{"formula": "trigonal Fe2Ge", "sg": "P-3m1", "xc": "DFT-r2SCAN", "unit cell volume [Å³]": 73.86, "number of formula units Z": 2}
{"formula": "monoclinic Ba2CaLa3Ge3Sn3", "sg": "C2", "xc": "SevenNet-0 (machine-learned potential)", "volume of the unit cell [Å³]": 767.6, "number of formula units Z": 2}
{"formula": "monoclinic RbTlNpSe3", "sg": "P21/m", "xc": "r2SCAN+rVV10", "unit-cell volume (12 atoms) [Å³]": 382.4}
{"formula": "tetragonal Ca3Be4Si4", "sg": "I4/mmm", "xc": "DFT-r2SCAN", "unit-cell volume (Z = 2) [Å³]": 368.5}
{"formula": "monoclinic YMgIr2BeZn", "sg": "Cm", "xc": "DFT-r2SCAN", "cell volume [Å³]": 189.7, "number of atoms in the cell": 12, "volume per atom [Å³]": 15.81}
{"formula": "rhombohedral V2Te3", "sg": "R-3", "xc": "BEEF-vdW", "remark": "not the ground state", "unit cell volume (hexagonal axes, 30 atoms) [Å³]": 769.1}
{"formula": "wolframite-type MgWO4", "sg": "P2/c", "xc": "DFT-HSE06", "unit-cell volume [Å³]": 131.2, "number of formula units Z": 2, "volume per atom [Å³]": 10.93}
{"formula": "In2PAs", "sg": "P-4m2", "xc": "GFN1-xTB (tight binding)", "unit-cell volume [Å³]": 109.0, "number of atoms in the cell": 4}
{"formula": "wurtzite cadmium(II) selenide", "xc": "DFT-PBE", "volume of the conventional unit cell [Å³]": 120.9, "number of formula units Z": 2, "volume per atom [Å³]": 30.23}
{"formula": "hexagonal HfC (hafnium(IV) carbide)", "sg": "P63mc", "xc": "MS2", "unit cell volume [Å³]": 114.6, "number of atoms in the cell": 8}
{"formula": "Mo2WPt6Cu3", "sg": "Cmmm", "xc": "MACE-MPA-0 (machine-learned potential)", "unit cell volume [Å³]": 356.7, "number of formula units Z": 2, "volume per atom [Å³]": 14.86}
{"formula": "tetragonal CdHgZn2S4", "sg": "I-42m", "xc": "DFT-PBEsol", "unit cell volume [Å³]": 351.5, "number of atoms in the cell": 16, "volume per atom [Å³]": 21.97}
{"formula": "rhombohedral double perovskite Ba2BiSbO6", "xc": "mBEEF", "cell volume V (hexagonal axes) [Å³]": 474.0, "number of atoms in the cell": 30}
{"formula": "alpha-cristobalite silicon(IV) oxide", "sg": "P41212", "xc": "DFT-r2SCAN", "unit cell volume [Å³]": 172.2, "number of atoms in the cell": 12}
{"formula": "SiSn", "sg": "F-43m", "xc": "DFT-r2SCAN", "cell volume V [Å³]": 217.6, "number of formula units Z": 4}
{"formula": "orthorhombic La2Ni2Ag", "sg": "Cmmm", "xc": "r2SCAN+rVV10", "volume of the unit cell [Å³]": 215.2, "number of formula units Z": 2, "volume per atom [Å³]": 21.52}